First-principles data

Compound, Space group, Method, Result
S4 Sn1 Ti1, "P2/m, monoclinic", HSE, calculated electronic band gap of a single layer 0.88 eV
O6 Te1 Ti1 Tl2, "R3, rhombohedral", HSE, calculated electronic band gap of a single layer 3.33 eV
AgSnP2Se6, C2, r²SCAN+rVV10, calculated electronic band gap of a single layer 0.00 eV
GeTaF7, P21, r²SCAN+rVV10, calculated electronic band gap of a single layer 5.13 eV; calculated lowest single-layer direct bandgap 5.21 eV; calculated single-layer band gap including spin-orbit interaction 5.05 eV